{"compound": "K2O", "space_group": "Pnma, orthorhombic", "method": "DFT (r2SCAN)", "bulk modulus [GPa]": 29}
{"compound": "CsNaF2", "space_group": "P4/mmm", "method": "DFT (PBEsol)", "bulk modulus [GPa]": 30}
{"compound": "Sr2AgSb", "space_group": "Fm-3m", "method": "r²SCAN+rVV10", "bulk modulus [GPa]": 38}
{"compound": "NbTaTiC3", "space_group": "I4mm, tetragonal", "method": "MACE-MPA-0 (machine-learned potential)", "bulk modulus [GPa]": 323}
{"compound": "Al2NP", "space_group": "R-3m", "method": "DFT (r2SCAN)", "bulk modulus [GPa]": 158}
{"compound": "GeSiO4", "space_group": "I-4, tetragonal", "method": "DFT (r2SCAN)", "bulk modulus [GPa]": 28}
{"compound": "vacancy-ordered double perovskite HfCs2I6", "method": "DFT (r2SCAN)", "bulk modulus [GPa]": 10}
{"compound": "NiMoWTi", "space_group": "F-43m, cubic", "method": "DFT (PBEsol)", "bulk modulus [GPa]": 232}
{"compound": "cubic ZnS", "method": "DFT (LDA)", "bulk modulus [GPa]": 86, "measured": "bulk modulus 76.9 GPa (sphalerite)"}
{"compound": "Be2MnN2", "space_group": "C2/c", "method": "DFT (PBE)", "bulk modulus [GPa]": 168}
{"compound": "Zn3Ni4As", "space_group": "Im-3m, cubic", "method": "DFT (r2SCAN)", "bulk modulus [GPa]": 170}
{"compound": "NbGaO4", "space_group": "C2/m, monoclinic", "method": "DFT (r2SCAN)", "bulk modulus [GPa]": 188}